Calculated properties

We ran DFT-PBEsol on Mg3Al2P4 (C2/c, No. 15) and found that its volume of the unit cell (Z = 4) is 705.2 Å³.